First-principles data

Ba4Sn2Bi5 [P2/m] / r²SCAN+rVV10 / plasma frequency: 3.44 eV / r.m.s. Fermi speed: 6.04 ×10⁵ m/s / ρ_0λ product: 27.5 ×10⁻¹⁶ Ω m² / minimum unscreened plasma frequency: 2.31 eV / max. plasma freq.: 4.02 eV / ρλ product along the best axis: 21.7 ×10⁻¹⁶ Ω m²
Ag2(NH3)(N5)2 [P21/c] / r²SCAN / Bader partial charge averaged over Ag sites: 0.64 e / Bader partial charge averaged over N sites: -0.24 e / Bader partial charge averaged over H sites: 0.45 e
Ti2Co2Sn [R-3m] / r²SCAN with spin–orbit coupling / magnetocrystalline anisotropy constant: 0.44 MJ/m³ / magnetocrystalline anisotropy energy: 0.10 meV per magnetic atom / spin-only magnetisation: 0.18 T
La2Ta3Ge4 [P21/c] / r²SCAN / occupation n_5d per La atom: 2.4 / normalized first moment of the occupied La 5d projected density of states about E_F: -2.56 eV / occupation n_4f per La atom: 0.2 / normalized first moment of the occupied La 4f projected density of states about E_F: -1.79 eV / occupation n_5d per Ta atom: 4.0 / normalized first moment of the occupied Ta 5d projected density of states about E_F: -2.05 eV
BOS [P1] / r²SCAN+rVV10 / CBM effective mass: 0.39 m0
CeNi9Si2 [I41/amd] / r²SCAN / color coordinate L*: 85 / colour parameter a*: -1 / CIE b*: 4 / C*_ab: 5
NaGdTiO4 [P4/nmm] / r²SCAN / density-of-states mass of conduction electrons: 2.1 m0 / CB effective density of states at 300 K: 7.4e+19 cm^-3 / ΔE to next CB (same spin): 0.02 eV / m_h*: 3.6 m0 / valence-band density-of-states effective mass: 8.2 m0 / effective density of states for holes at T = 300 K: 5.9e+20 cm^-3
Yb2CoH5 [I4mm] / r²SCAN / average local spin moment of cobalt inside atom-centered spheres: 0.32 μB
VPt2Ag [P4/mmm] / r²SCAN+rVV10 / D(E) averaged from about 0.2 eV below to about 0.2 eV above E_F: 0.676 states/eV per atom / average v_F: 4.904 10⁵ m/s
rock-salt zinc oxide(210) surface [Fm-3m], outermost layer ZnO, subsurface ZnO, from the bulk band edges / r²SCAN / surface ionization potential (IP): 5.40 eV [experiment: ZnO (P63mc): surface ionisation energy 8 eV (approximate)]
NpPuTe6 [Amm2] / r²SCAN+rVV10 / ΔE_f: -0.96 eV per atom
C2/m Ni3Sn4(001) on Fm-3m CaS(100) / r²SCAN+rVV10 (remark: this method failed a lab check: work of separation) / work of separation: 0.726 J/m²
Sr2MnZrS5(010) surface [Cmc21], outermost layer a half layer of S, subsurface MnS / r²SCAN / filled surface-state level above E_v: 0.81 eV / isotropic surface stress f (tensile positive): 0.6 N/m
YPdGeSi [Cmcm] / r²SCAN+rVV10 / mass per unit volume: 6.64 g/cm3 / energy relative to competing phases: 76 meV per atom / E_coh: 5.23 eV per atom / Fermi-level density of states: 0.32 per eV per atom
Cs3Pb2NpSe6 [C2/m] / r²SCAN+rVV10 / occupation n_5p per Cs atom: 6.0 / normalized first moment of the occupied Cs 5p projected density of states about E_F: -8.50 eV / occupation n_6s per Pb atom: 1.9 / normalized first moment of the occupied Pb 6s projected density of states about E_F: -6.83 eV / occupation n_6p per Pb atom: 1.6 / occupation n_6d per Np atom: 2.4
LaAgOS [P4/nmm] / TASK / calculated difference between the minimum direct gap and the fundamental gap with the TASK functional: 0.00 eV
TaO(AsO4) [Pnma] / r²SCAN / shear modulus of elasticity: 44.2 GPa / elastic modulus (E): 118 GPa / Poisson ratio: 0.34 / mass per unit volume: 5.05 g/cm3 / inverse volume compressibility: 121 GPa / universal anisotropy factor A_U: 1.2
ordered MgHf0.5Ti0.5Rh2 [P4/mmm] / r²SCAN / Ti quadrupolar coupling magnitude: 0.705 MHz / highest Ti NQR frequency: 0.151 MHz / electric field gradient V_zz at Rh: -0.60 ×10²¹ V/m² / rhodium electric field gradient (EFG) asymmetry parameter: 0.35
LiCa2AgCl6 [R3] / HSEsol / photon energy at which the absorption coefficient reaches 10 μm⁻¹: 6.449 eV / power reflection coefficient at 589 nm: 7.345 % / refractive index at 589 nm: 1.744 / extinction coefficient κ (λ = 589 nm): 0.000 / refractive index at 193 nm: 2.307 / extinction coefficient κ (λ = 193 nm): 0.119
trivanadium heptoxide (V3O7) [Pmmn] / r²SCAN+U+rVV10 / E_above_hull: 43 meV per atom / mass per unit volume: 3.65 g/cm3 [experiment: V3O7 (C2/c): density 3.46 g/cm³ (single crystal, macroscopic density)]
La2MnIn8 [P4/mmm] / r²SCAN / occupation n_5d per La atom: 2.5 / normalized first moment of the occupied La 5d projected density of states about E_F: -2.25 eV / occupation n_4f per La atom: 0.1 / normalized first moment of the occupied La 4f projected density of states about E_F: -1.17 eV / occupation n_3d per Mn atom: 5.6 / normalized first moment of the occupied Mn 3d projected density of states about E_F: -3.24 eV
NaSnS2 [R-3m] / r²SCAN / DOS at the Fermi level (SOC included): 0.58 per eV per atom
ordered SrMg0.5Zn1.5Au2 [P-4m2] / r²SCAN / compression modulus: 67 GPa
La2Ir2Al [Immm] / r²SCAN / real dielectric function ε_1(633 nm): 3.3 / imaginary part of the dielectric function at 633 nm: 14
Gd2MgIrO6 [P21/c], Gd-155 Moessbauer spectrometry / r²SCAN / Gd Mössbauer isomer shift with respect to a source in SmPd3: 0.54 mm/s / signed quadrupole coupling constant (QCC) of Gd: -5.64 mm/s / electric field gradient V_zz at Gd: -12.8 ×10²¹ V/m² / gadolinium electric field gradient (EFG) asymmetry parameter: 0.29
LaUO2(CN2) [Cm] / r²SCAN / E_above_hull: 178 meV per atom / E_coh: 6.72 eV per atom / mass per unit volume: 6.62 g/cm3 / formation enthalpy with spin-orbit coupling: -2.102 eV per atom
TaRu5Si4 [P4/mmm], +0.75% biaxial strain in the (110) plane / HSE / calculated bandgap energy: 0.00 eV
Be3Zn4S5Se2 [R3m], +2.25% shear strain between [1-100] and [0001] / r²SCAN / CBM effective mass: 0.27 m0
Ta4Mo3Pt [Pmmm] / r²SCAN / Ta 5d contribution to N(E_F) in states per eV per Ta atom: 0.38 / Mo 4d contribution to N(E_F) in states per eV per Mo atom: 0.51 / Pt 5d contribution to N(E_F) in states per eV per Pt atom: 0.31
CoGa3 [Cmcm] / r²SCAN / Néel transition temperature: 191 K / mean-field critical temperature: 281 K / paramagnetic Curie–Weiss temperature: 115 K / spin wave (SW) bandwidth W_SW: 432 meV / maximum magnon velocity: 69 km s⁻¹ / lowest magnon velocity: 39 km s⁻¹
Cs2Ag2GeS4 [Fddd] / r²SCAN+rVV10 / density-of-states mass of conduction electrons: 0.37 m0 / CB effective density of states at 300 K: 5.7e+18 cm^-3 / energy of the next conduction band above the lowest one: 0.80 eV / m_h*: 1.7 m0 / valence-band density-of-states effective mass: 3.1 m0 / effective density of states for holes at T = 300 K: 1.4e+20 cm^-3
magnesium boron nitride (Mg3BN3) [P4/mmm], Sb_B, 1 in 8 / rSCAN (remark: doubtful: it includes the strain energy of another functional's geometry) / energy of substitution: 6.36 eV